First-principles data

With AMSET without the carriers' screening of phonons (r2SCAN's bands fitted to HSE06's, with spin-orbit coupling), we obtain for NaMoO2 (P-1) (temperature: 900, bands: hse06, carriers: electrons, doping: 19) an AMSET thermopower at n = 10¹⁹ cm⁻³ and T = 900 K of -588 uV/K, a (S²σ)_max (n-type, T = 900 K, AMSET) of 11.8 μW/(cm K²), a peak n-type thermoelectric power factor S²σ at 900 K along the most favorable axis, from AMSET of 27.8 μW/(cm K²), a thermoelectric power factor (PF) anisotropy ratio, best/worst axis, with electron doping optimised for the best axis (AMSET, T = 900 K) of 77.3 and a peak n-type ZT at 900 K with an assumed lattice thermal conductivity of 0.84.